First-principles data

* Cd3Mn (space group P4/mmm): DFT (PBEsol) net moment per formula unit 0.00 μB
* Ta2Cr2Zn2O9 (space group C2): PBE+U (remark: another spin order may be lower) net moment per formula unit 8.00 μB